DFT results

Al$_{8}$Cr$_{4}$Sm in No. 139 by r2SCAN -> total magnetic moment μ$_{tot}$ excluding 4f electrons 0.00 μB per formula unit
CoHoC in No. 131 by r2SCAN -> total magnetic moment μ$_{tot}$ excluding 4f electrons 0.00 μB per formula unit
hexagonal TbMn6Ge6 in P6/mmm, #191 by r2SCAN -> total magnetic moment μ$_{tot}$ excluding 4f electrons 0.00 μB per formula unit
IrPm$_{6}$O$_{12}$ in No. 148 by r2SCAN -> total magnetic moment μ$_{tot}$ excluding 4f electrons 0.00 μB per formula unit
tetragonal DyFe2Si2 in I4/mmm, #139 by r2SCAN -> total magnetic moment μ$_{tot}$ excluding 4f electrons 5.01 μB per formula unit, magnetisation excluding the 4f contribution 0.75 T, P(E$_{F}$) in % without 4f magnetic moments 12